| crystal | space group | system | method | E_form [eV per atom] | measured |
|---|---|---|---|---|---|
| MgZn2S3 | I-4m2 | - | GGA-PBEsol | -1.0 | - |
| MoO3·H2O | P21 | no spin | r2SCAN+rVV10 | -1.6 | MoO3(H2O) (phase not stated): formation enthalpy = -1075 kJ/mol (298 K) |
| HoKO6Ti2 | Pm | no spin | r²SCAN | -3.3 | - |
| BaNiSi3 | I4mm | - | r²SCAN | -0.4 | - |